DFT results

r2SCAN+rVV10 gives Zn3NiS5 (Cm) an energy of formation of -0.74 eV/atom.
r2SCAN predicts that monoclinic intermetallic CaAgIn3 (P2_1/m, No. 11) has an energy of formation of -0.33 eV/atom.